NdBi3S6 [P21/m], (10-1) surface by r2SCAN+rVV10 (remark: 4f levels left out) → surface ionization potential 4.7 eV